| Formula | Space group | Method | Result |
|---|---|---|---|
| calcium orthogermanate (Ca2GeO4) | Fddd, #70 | rigid-ion Morse (force field) | volume of the conventional unit cell (56 atoms) 801.8 Å³ |
| RhNbTe2 | Cmce | r²SCAN+rVV10 | unit cell volume (32 atoms) 764.8 Å³ |
| silver gallium telluride (AgGaTe2) | P-4m2, #115 | AM05 | volume of the conventional unit cell (Z = 1) 124.2 Å³; volume per atom 31.04 Å³ |
| Ti4O7 | P-1 | DFT-PBE | unit cell volume 236.3 Å³; number of atoms in the cell 22 |
| Mg4HfAg5 | P4/mmm, #123 | DFT (r2SCAN) | unit-cell volume (10 atoms) 183.0 Å³ |
| TiW2CN2 | P3m1, #156 | hybrid DFT (HSE06) | cell volume V 60.11 Å³; number of formula units Z 1; volume per atom 10.02 Å³ |
| Mg2BiI | P4/mmm, #123 | DFT-PBEsol | conventional cell volume (Z = 1) 112.5 Å³ |
| NiZnSi | Pnma, #62 | DFT (r2SCAN) | unit-cell volume (12 atoms) 150.5 Å³ |
| lithium gallate (LiGaO2) | Cm, #8 | hybrid DFT (HSE06) | cell volume (56 atoms) 599.2 Å³ |
| 3R-silver ferrite | - | DFT (r2SCAN) | unit cell volume (hexagonal axes) 148.4 Å³; number of atoms in the cell 12 |
| BaAg2SnS4 | I222, #23 | DFT (r2SCAN) | conventional cell volume (16 atoms) 406.2 Å³ |
| In6CPN | P-1, #2 | PET-MAD-S 1.6 (machine-learned potential) | conventional cell volume (18 atoms) 362.4 Å³; volume per atom 20.13 Å³ |
| Co2SnGeTe2 | P21 | DFT-PBE | unit cell volume 235.8 Å³; number of formula units Z 2 |
| MnFeGe4 | I422 | PET-OMat-S (machine-learned potential) | volume of the conventional unit cell 176.2 Å³; number of atoms in the cell 12 |
| Ag4PdNiSn2 | Pm, #6 | SevenNet-l3i5 (machine-learned potential) | volume of the unit cell 141.3 Å³; number of formula units Z 1 |
| Mg2ZnCd2O5 | Imm2, #44 | PBEsol+U | unit cell volume 268.1 Å³; number of atoms in the cell 20; volume per atom 13.40 Å³ |
| SnSi3 | P2/m, #10 | PET-OMAD-S (machine-learned potential) | volume of the conventional unit cell 185.6 Å³; number of formula units Z 2; volume per atom 23.21 Å³ |
| indium(I) bromide (InBr) | Cmcm, #63 | revTPSS | unit cell volume 248.6 Å³; number of formula units Z 4; volume per atom 31.07 Å³ |
| Sr2RuCuZn6 | C2/m, #12 | DFT (r2SCAN) | volume of the conventional unit cell (Z = 2) 410.5 Å³ |
| Cd2SnGeAs4 | I-42m | PET-MAD-S 1.6 (machine-learned potential) | conventional cell volume (16 atoms) 429.1 Å³ |
| GaB5N3P3 | Amm2, #38 | PBE+D3(BJ) | cell volume 306.5 Å³; number of formula units Z 2; volume per atom 12.77 Å³ |
| YGa2BO6 | C2/c, #15 | DFT (r2SCAN) | unit cell volume 456.8 Å³; number of formula units Z 4 |
| GeSi3C4 | Pmm2, #25 | r²SCAN+rVV10 | cell volume 90.78 Å³; number of atoms in the cell 8 |
| Pt6Al2Si | P-62m, #189 | DFT (r2SCAN) | conventional cell volume 133.3 Å³; number of atoms in the cell 9; volume per atom 14.81 Å³ |